DFT results

MnPd3Sb (P4/mmm); DFT (r2SCAN); E above hull: 88 meV atom⁻¹; E_coh per atom: 4.01 eV/atom; electronic DOS g(EF): 0.63 per eV per atom; γ_band: 7.50 mJ/(mol K²); density ρ: 9.90 g/cm³; ΔHf (incl. SOC): -0.392 eV/atom
TaNi₂Cu (Pmmn, No. 59); DFT (r2SCAN); E above hull: 33 meV atom⁻¹; E_coh per atom: 5.50 eV/atom; electronic DOS g(EF): 0.53 per eV per atom; γ_band: 5.00 mJ/(mol K²); density ρ: 12.2 g/cm³; ΔHf (incl. SOC): -0.214 eV/atom
Y₄AuZn₃ (P4/mmm, No. 123); DFT (r2SCAN); E above hull: 8 meV atom⁻¹; E_coh per atom: 3.56 eV/atom; electronic DOS g(EF): 0.78 per eV per atom; γ_band: 14.72 mJ/(mol K²); density ρ: 6.84 g/cm³; ΔHf (incl. SOC): -0.532 eV/atom
YScNi₂Ga₂ (P3̄m1, No. 164); DFT (r2SCAN); E above hull: 8 meV atom⁻¹; E_coh per atom: 4.52 eV/atom; electronic DOS g(EF): 0.64 per eV per atom; γ_band: 9.12 mJ/(mol K²); density ρ: 6.35 g/cm³
NiPd₂Sb₆ (P3̄1m, No. 162); DFT (r2SCAN); E above hull: 73 meV atom⁻¹; E_coh per atom: 3.35 eV/atom; electronic DOS g(EF): 0.37 per eV per atom; γ_band: 7.83 mJ/(mol K²); density ρ: 7.98 g/cm³; ΔHf (incl. SOC): -0.218 eV/atom
Ti₂Rh₂In₃ (R3̄m, No. 166); DFT (r2SCAN); E above hull: 63 meV atom⁻¹; E_coh per atom: 4.43 eV/atom; electronic DOS g(EF): 0.49 per eV per atom; γ_band: 8.12 mJ/(mol K²); density ρ: 8.40 g/cm³
LaSc₂Rh (P4/mmm, No. 123); DFT (r2SCAN); E above hull: 74 meV atom⁻¹; E_coh per atom: 4.84 eV/atom; electronic DOS g(EF): 1.10 per eV per atom; γ_band: 10.40 mJ/(mol K²); density ρ: 5.88 g/cm³
Ca₂Mn₂Zn₁₅ (R3̄m, No. 166); DFT (r2SCAN); E above hull: 19 meV atom⁻¹; E_coh per atom: 1.91 eV/atom; electronic DOS g(EF): 0.35 per eV per atom; γ_band: 15.8 mJ/(mol K²); density ρ: 6.43 g/cm³
Zr₅Si₂Te₂ (Cmce, No. 64); DFT (r2SCAN); E above hull: 0.0 meV atom⁻¹; E_coh per atom: 5.68 eV/atom; electronic DOS g(EF): 0.32 per eV per atom; γ_band: 6.84 mJ/(mol K²); density ρ: 6.75 g/cm³; ΔHf (incl. SOC): -0.976 eV/atom
Ti₂Mn (I4/mmm, No. 139); DFT (r2SCAN); E above hull: 25 meV atom⁻¹; E_coh per atom: 4.26 eV/atom; electronic DOS g(EF): 0.68 per eV per atom; γ_band: 4.80 mJ/(mol K²); density ρ: 5.66 g/cm³
Cu₃CrF₈ (C2, No. 5); r2SCAN+U; E above hull: 98 meV atom⁻¹; electronic DOS g(EF): 0.20 per eV per atom; γ_band: 5.8 mJ/(mol K²); density ρ: 4.23 g/cm³
MgHf₄InN₂ (P6̄m2, No. 187); DFT (r2SCAN); E above hull: 53 meV atom⁻¹; E_coh per atom: 5.93 eV/atom; electronic DOS g(EF): 0.43 per eV per atom; γ_band: 8.16 mJ/(mol K²); density ρ: 10.77 g/cm³; ΔHf (incl. SOC): -1.039 eV/atom
Nb₆CuGa (Pm3̄, No. 200); DFT (r2SCAN); E above hull: 71 meV atom⁻¹; E_coh per atom: 5.74 eV/atom; electronic DOS g(EF): 1.25 per eV per atom; γ_band: 23.60 mJ/(mol K²); density ρ: 8.48 g/cm³
Sc2NiAu3 (P4mm); DFT (r2SCAN); E above hull: 75 meV atom⁻¹; E_coh per atom: 4.53 eV/atom; electronic DOS g(EF): 0.48 per eV per atom; γ_band: 6.78 mJ/(mol K²); density ρ: 11.86 g/cm³; ΔHf (incl. SOC): -0.720 eV/atom
Pd₈Ga₂Te (Immm, No. 71); DFT (r2SCAN); E above hull: 50 meV atom⁻¹; E_coh per atom: 4.12 eV/atom; electronic DOS g(EF): 0.37 per eV per atom; γ_band: 9.7 mJ/(mol K²); density ρ: 10.73 g/cm³; ΔHf (incl. SOC): -0.407 eV/atom
Hf4AuInN2 (P-6m2); DFT (r2SCAN); E above hull: 43 meV atom⁻¹; E_coh per atom: 6.27 eV/atom; electronic DOS g(EF): 0.31 per eV per atom; γ_band: 5.76 mJ/(mol K²); density ρ: 13.41 g/cm³; ΔHf (incl. SOC): -1.175 eV/atom
CeRu₂B₂ (Fddd, No. 70); DFT (r2SCAN); E above hull: 0.0 meV atom⁻¹; E_coh per atom: 6.39 eV/atom; electronic DOS g(EF): 0.83 per eV per atom; γ_band: 9.75 mJ/(mol K²); density ρ: 8.23 g/cm³
La₂AuSn₂ (C2/m, No. 12); DFT (r2SCAN); E above hull: 36 meV atom⁻¹; E_coh per atom: 4.47 eV/atom; electronic DOS g(EF): 0.40 per eV per atom; γ_band: 4.70 mJ/(mol K²); density ρ: 8.37 g/cm³; ΔHf (incl. SOC): -0.916 eV/atom
BaNi₂Sb₂ (C2/m, No. 12); DFT (r2SCAN); E above hull: 0.0 meV atom⁻¹; E_coh per atom: 3.89 eV/atom; electronic DOS g(EF): 0.65 per eV per atom; γ_band: 7.65 mJ/(mol K²); density ρ: 7.13 g/cm³; ΔHf (incl. SOC): -0.600 eV/atom
La₂FeZn₂Ge₄ (I4/mmm, No. 139); DFT (r2SCAN); E above hull: 114 meV atom⁻¹; E_coh per atom: 3.90 eV/atom; electronic DOS g(EF): 0.34 per eV per atom; γ_band: 7.20 mJ/(mol K²); density ρ: 7.00 g/cm³
Sr₂Ir₄InSn₃ (P4̄m2, No. 115); DFT (r2SCAN); E above hull: 0.0 meV atom⁻¹; E_coh per atom: 4.93 eV/atom; electronic DOS g(EF): 0.43 per eV per atom; γ_band: 10.1 mJ/(mol K²); density ρ: 10.58 g/cm³; ΔHf (incl. SOC): -0.484 eV/atom
Li₄Y₃PaTe₈ (R3̄m, No. 166); r2SCAN+rVV10; E above hull: 22 meV atom⁻¹; E_coh per atom: 4.29 eV/atom; electronic DOS g(EF): 0.38 per eV per atom; γ_band: 14.6 mJ/(mol K²); density ρ: 5.62 g/cm³; ΔHf (incl. SOC): -1.383 eV/atom
Co₅Ir₄ (I4/mmm, No. 139); DFT (r2SCAN); E above hull: 75 meV atom⁻¹; E_coh per atom: 5.72 eV/atom; electronic DOS g(EF): 1.08 per eV per atom; γ_band: 22.86 mJ/(mol K²); density ρ: 15.74 g/cm³; ΔHf (incl. SOC): 0.065 eV/atom
Ca₁₉Ag₈N₇ (Fm3̄m, No. 225); DFT (r2SCAN); E above hull: 54 meV atom⁻¹; E_coh per atom: 3.44 eV/atom; electronic DOS g(EF): 0.55 per eV per atom; γ_band: 43.9 mJ/(mol K²); density ρ: 3.77 g/cm³
Ta6MoFe (I4/mmm); DFT (r2SCAN); E above hull: 37 meV atom⁻¹; E_coh per atom: 7.31 eV/atom; electronic DOS g(EF): 0.68 per eV per atom; γ_band: 12.88 mJ/(mol K²); density ρ: 15.29 g/cm³; ΔHf (incl. SOC): -0.059 eV/atom
ScCoSi₃ (I4mm, No. 107); DFT (r2SCAN); E above hull: 85 meV atom⁻¹; E_coh per atom: 5.06 eV/atom; electronic DOS g(EF): 0.29 per eV per atom; γ_band: 3.45 mJ/(mol K²); density ρ: 4.31 g/cm³
PdAuO₂ (C2/m, No. 12); DFT (r2SCAN); E above hull: 41 meV atom⁻¹; E_coh per atom: 3.64 eV/atom; electronic DOS g(EF): 0.10 per eV per atom; γ_band: 0.92 mJ/(mol K²); density ρ: 10.04 g/cm³; ΔHf (incl. SOC): -0.338 eV/atom
ScCo₄Al₃ (P4/mmm, No. 123); DFT (r2SCAN); E above hull: 16 meV atom⁻¹; E_coh per atom: 4.68 eV/atom; electronic DOS g(EF): 0.18 per eV per atom; γ_band: 3.44 mJ/(mol K²); density ρ: 6.08 g/cm³
CoZn₈ (I4/mmm, No. 139); DFT (r2SCAN); E above hull: 79 meV atom⁻¹; E_coh per atom: 1.81 eV/atom; electronic DOS g(EF): 0.24 per eV per atom; γ_band: 5.04 mJ/(mol K²); density ρ: 8.00 g/cm³
Ca2Cu2Sn (C2/c); DFT (r2SCAN); E above hull: 69 meV atom⁻¹; E_coh per atom: 3.43 eV/atom; electronic DOS g(EF): 0.25 per eV per atom; γ_band: 2.90 mJ/(mol K²); density ρ: 4.95 g/cm³; ΔHf (incl. SOC): -0.390 eV/atom
Eu2RhIr3 (R-3m); DFT (r2SCAN); E above hull: 0.0 meV atom⁻¹; E_coh per atom: 5.77 eV/atom; electronic DOS g(EF): 1.48 per eV per atom; γ_band: 20.88 mJ/(mol K²); density ρ: 14.83 g/cm³; ΔHf (incl. SOC): -0.592 eV/atom
Mo₂CrIr₅ (Amm2, No. 38); DFT (r2SCAN); E above hull: 47 meV atom⁻¹; E_coh per atom: 6.58 eV/atom; electronic DOS g(EF): 0.63 per eV per atom; γ_band: 11.84 mJ/(mol K²); density ρ: 17.55 g/cm³; ΔHf (incl. SOC): -0.286 eV/atom